1. Mg3TeSe2 (Cc): r²SCAN+rVV10 calculated band gap 2.95 eV
2. antiperovskite Ca3SnO (100) (Pm-3m, no. 221), a half layer of Ca2O termination above CaSn, from the bulk band edges: HSE06 hybrid DFT (remark: The ionisation energy lies outside the usual range, so it may be wrong) surface ionization energy 1.62 eV
3. MgNiBO4 (Pnma): HSE06 hybrid DFT calculated band gap 2.32 eV
4. TiPd5Sb (P4/mmm): r2SCAN meta-GGA states at Fermi level with spin-orbit coupling 0.36 per eV per atom
5. zinc-blende ZnSe (F-43m, no. 216): DFT-LDA birefringence (extraordinary less ordinary index) 0.000
6. PdTe2Se3 (Pm, no. 6): DFT-LDA density of states within about 0.4 eV of the Fermi level 0.390 states/eV per atom
7. platinum diselenide (R-3m, no. 166), 2D slab, 3-layer: HSE12s surface electron affinity 4.58 eV
8. Ir-Ga-Sn compound Ir2Ga2Sn (P-3m1, no. 164): HSE12 volume 17.0 Å³ per atom
9. C49 zirconium disilicide, dilute Ba dopant: r2SCAN meta-GGA (remark: it replaces Zr) heat of solution at saturation 4.23 eV, change of volume 22.9 Å³ per solute atom
10. NbTe3 (niobium telluride) (Cmcm, no. 63): r2SCAN meta-GGA plasma energy 3.1 eV, root mean square Fermi speed 0.48 ×10⁶ m/s, states of both spins at Fermi level 0.43 per eV per atom, electron phonon coupling lambda 0.49, transport electron phonon coupling 0.48, phonon energy below which half of the transport coupling lies 11 meV
11. WC-type zirconium monotelluride, -1.5% uniaxial strain parallel to [11-20]: HSE06 hybrid DFT (remark: without LO-TO splitting) highest zone-center phonon 213 cm⁻¹
12. Mg2InSbO6 (R3, no. 146): HSE06 hybrid DFT calculated least direct gap 4.27 eV, calculated band gap with spin-orbit coupling 4.15 eV, density 5.67 g/cm³, energy above competing phases -3 meV/atom; vs experiment: Mg2InSbO6 (rhombohedral Mg3TeO6 type, R-3): density = 5.43 g/cm³ (X-ray density)
13. Tl2Ra2Ca3Cu4O12 (I4/mmm): r²SCAN+U volume 14.1 Å³ per atom
14. laitakarite (Bi4Se3) (R-3m, no. 166), -4.5% uniaxial strain parallel to [1-100]: MACE-MPA-0+D3(BJ) (machine-learned potential) lowest optical phonon at the zone centre (negative if imaginary) 32.68 cm⁻¹
15. Ba2HfO4 (Pbam), Ba migration by the vacancy mechanism, charge: 2, path: the easiest: r²SCAN on a learned potential's paths migration barrier 0.43 eV
16. Mg-Ag-In compound Mg2Ag5In3 (C2/m, no. 12): r2SCAN meta-GGA calculated band gap 0.00 eV
17. Ir-Co compound Ir3Co (Imm2, no. 44), (100) surface, 5.4-Å-thick slab: BEEF-vdW (remark: doubtful: it includes the strain energy of another functional's geometry) surface energy 2.99 J/m²
18. Fe-Rh compound Fe3Rh (P4/mmm, no. 123): r2SCAN meta-GGA bulk modulus 201 GPa
19. Li2RaGeSe4 (I-42m, no. 121), +0.8% (001) biaxial strain: PET-MAD-S 1.6 (machine-learned potential) lowest optical phonon at the zone centre (negative if imaginary) 53.16 cm⁻¹
20. YWO4Br (C2/m, no. 12): r2SCAN meta-GGA (remark: elastically unstable) elastic constant (C46) 5.9 GPa
21. Cs2Cu2CdBr6 (cesium copper cadmium bromide) (C2/m, no. 12): r²SCAN+rVV10 shifted to the HSE06 gap calculated onset above band gap 0.18 eV, onset of direct absorption at 10 per μm 3.70 eV, direct absorption at 589 nm 3.0 per μm, efficiency of an ideal solar cell 0.5 μm thick by direct absorption 20.2 %
22. cobalt metastannate (R3c, no. 161): r²SCAN+U electron effective mass 0.29 electron masses
23. LiPdGaF6 (lithium palladium gallium fluoride) (P-31c, no. 163): r2SCAN meta-GGA bulk modulus 86 GPa
24. C9H16N3O5P (P-1, no. 2): r²SCAN+rVV10 nearest neighbours (P–O) 1.50 Å
25. LaRu3Si2 (lanthanum ruthenium silicide) (P6/mmm, no. 191): r2SCAN meta-GGA field gradient Vzz (La) 29.4 ×10²¹ V/m², field gradient's asymmetry (La) 0.00, quadrupole coupling size (La) 147 MHz, highest NQR line (La) 31.4 MHz, field gradient Vzz (Ru) 7.48 ×10²¹ V/m², field gradient's asymmetry (Ru) 0.82
26. TlPt2S3 (thallium platinum sulfide) (P-3m1, no. 164): r2SCAN meta-GGA elastic constant (C11) 116 GPa, elastic constant (C12) 38.8 GPa, elastic constant (C13) 19.5 GPa, elastic constant (C33) 25.4 GPa, elastic constant (C44) 12.9 GPa, elastic constant (C14) 5.3 GPa
27. BaCoRuH6 (Cc): r²SCANh formation energy -0.34 eV per atom
28. LaSbO2Se (Cmcm): r2SCAN meta-GGA quadrupole coupling size (Sb) 309 MHz, highest NQR line (Sb) 92.4 MHz, field gradient Vzz (O) 5.41 ×10²¹ V/m², field gradient's asymmetry (O) 0.82, quadrupole coupling size (O) 3.35 MHz, highest NQR line (O) 0.912 MHz
29. cubic manganese hexafluorozirconate: PET-OMat corrected by r²SCAN, by heating in classical dynamics temperature of its mean structure's first change of symmetry in dynamics under a potential corrected by DFT 75 K
30. Ca-Mg-Al compound Ca5Mg4Al (P4/mmm, no. 123): PET-OMAD-S (machine-learned potential) (remark: without LO-TO splitting) highest zone-center phonon 212 cm⁻¹
31. Cu5NiGa2S8 (Imm2): r2SCAN meta-GGA volume 18.1 Å³ per atom
32. La3Ga3Si2 (Cmcm): r2SCAN meta-GGA formation energy -0.76 eV per atom